DFT results

SevenNet-l3i5 (machine-learned potential) predicts that VZnCd2Sn3 (C2/m, #12) (remark: not the ground state; doubtful: it relaxed to a cell whose proportions differ from the given one's by over 8%) has a volume of the unit cell (Z = 2) of 325.2 Å³ and a volume per atom of 23.23 Å³.